According to Stillinger-Weber (force field), ordered Cd0.6Hg0.4S0.8Te0.2 (space group #160) has an atomic volume of 26.4 A^3/atom.